formula & space group & functional & result \\
\hline
tetragonal KCu4S3 & P4/mmm & PET-OMAD-S (machine-learned potential) & frequency of the lowest Γ-point optical mode (negative values denote imaginary frequencies) 61.17 cm-1; mean linear thermal expansivity at 300 K 28.20 ppm/K; average Grüneisen parameter at 300 K 1.802; Cp at 300 K 197.20 J/(mol K); entropy at 298.15 K 311.44 J/(mol K) \\
D03 Mg3Y & Fm-3m & PET-OMAD-S (machine-learned potential) & frequency of the lowest Γ-point optical mode (negative values denote imaginary frequencies) 171.5 cm-1; mean linear thermal expansivity at 300 K 20.96 ppm/K; average Grüneisen parameter at 300 K 1.494; Cp at 300 K 96.56 J/(mol K); entropy at 298.15 K 133.92 J/(mol K) \\
trigonal InGaPAs & P3m1 & DFT-PBEsol & frequency of the lowest Γ-point optical mode (negative values denote imaginary frequencies) 51.36 cm-1; mean linear thermal expansivity at 300 K 5.087 ppm/K; linear thermal expansion coefficient perpendicular to the c axis at 300 K 5.140 ppm/K; CTE ∥ c at 300 K 4.979 ppm/K; average Grüneisen parameter at 300 K 0.645; Cp at 300 K 91.92 J/(mol K) \\
monoclinic InAlBP3 & Cm & DFT-PBEsol & frequency of the lowest Γ-point optical mode (negative values denote imaginary frequencies) 86.67 cm-1; mean linear thermal expansivity at 300 K 3.844 ppm/K; average Grüneisen parameter at 300 K 0.598; Cp at 300 K 120.48 J/(mol K); entropy at 298.15 K 131.82 J/(mol K) \\